compound & symmetry & theory & result \\
\hline
C$_{2}$Ga$_{2}$MnMo$_{3}$ & P3m1 & PET-OMat-S (machine-learned potential) & unit-cell volume (Z = 1) 102.9 Å³ \\
Ag$_{2}$GeNa$_{2}$Sn & P$\bar{6}$m2 & PBEsol+SOC & unit-cell volume (6 atoms) 121.5 Å³ \\
BaFInSi & P4/nmm & r²SCAN & unit-cell volume (8 atoms) 191.5 Å³ \\
ordered Sn$_{1.5}$Ge$_{3.5}$Pb & Cm & PET-OMAD-S (machine-learned potential) & unit-cell volume 685.3 Å³; number of atoms in the cell 24 \\